LaHI<sub>2</sub> [P6<sub>3</sub>/mmc] | DFT-HSE06 | calculated smallest valence-to-conduction band separation at the same k-point 4.02 eV
lithium tin antimonide Li<sub>2</sub>SnSb [Fm-3m] | DFT-r2SCAN | density 5.07 g/cm³ | energy above the convex hull of competing phases 154 meV/atom | cohesive energy E<sub>c</sub> 2.58 eV per atom | electronic density of states at the Fermi level N(E<sub>F</sub>) 0.36 per eV per atom